First-principles data

Task: estimate the RPBE result for GaSb (space group P4/mmm).
Answer: volume of the unit cell 156.0 Å³ and number of atoms in the cell 6

Q: What does r2SCAN give for Hg5S2Se2Te (space group R3m)?
A: The conventional cell volume (hexagonal axes, 30 atoms) is 877.5 Å³ and the volume per atom is 29.25 Å³.

Q: What does r2SCAN give for UIrSi (uranium iridium silicide) (space group Pnma, no. 62)?
A: The unit cell volume is 220.1 Å³ and the number of formula units Z is 4.

Task: estimate the HSE06 result for Ge₃Hf₄SiZr₄ (space group I4mm, no. 107).
Answer: volume of the conventional unit cell (24 atoms) 475.2 Å³